Computed values

[r2SCAN] (11-20)-oriented CoCu6Al surface (#166), film thickness 4.0 Å: surface energy = 1.6 J/m^2
[PET-OMat-S (machine-learned potential)] Mn2AlGe (#107): lowest zone-center optical phonon frequency (negative if imaginary) = 104.9 cm-1
[r2SCAN] Li2(OH)At (#62): Vzz(At) = 18.9 ×10²¹ V/m², ηQ(At) = 0.13
[r2SCAN+U and HSE06] CaMnF4 (I4/mcm) (remark: has imaginary modes): electronic contribution to the dielectric constant = 2.25, real part of the refractive index = 1.50, birefringence Δn = 0.000, R (below Eg) = 0.040, high-frequency polarizability α∞ = 5.36 Å³ per formula unit, ωLO,max = 486 cm-1
[r2SCAN with HSE06 band edges] Ag2GeS3 (Cmc21), P on S's site, site 4a at 0 0.36 0.83, in the growth that favours it most (remark: further charges may be stable): defect formation enthalpy with the Fermi energy at midgap = 0.50 eV
[r2SCANh] TaCu3Po4 (#215): calculated min. direct gap = 2.09 eV, calculated band gap with SOC = 1.24 eV, mass per unit volume = 8.81 g/cm3, decomposition energy (negative if stable) = -67 meV atom⁻¹
[r2SCAN] YSeF (yttrium fluoroselenide) (#11): bulk modulus K = 74 GPa
[r2SCAN+rVV10] WTe0.121S1.879 (#160), randomly substituted solid solution: ΔH_mix = 9.0 meV atom⁻¹, regular-solution interaction parameter = 0.238 eV per shared site, mass per unit volume = 7.67 g/cm3, excess volume relative to Vegard's law = 1.1 %
[r2SCAN+rVV10] Pt(111) on BiOCl(001) (matlockite structure): equilibrium interface separation deq = 2.94 Å
[r2SCAN] Cs2CaF4 (#139): 1D u_rms(Cs) at 298 K = 0.136 Å, 1D u_rms(Ca) at 298 K = 0.098 Å, 1D u_rms(F) at 298 K = 0.153 Å
[r2SCAN+U] BaZnFeF7 (#14): hole effective mass at 14° from the normal to the ab plane = 10 m_e
[HSE06] BaSiF6 (R-3m), P on Si's site: (-/+) charge transition level above the VBM = 6.83 eV, (-/+) charge transition level below the CBM = 3.33 eV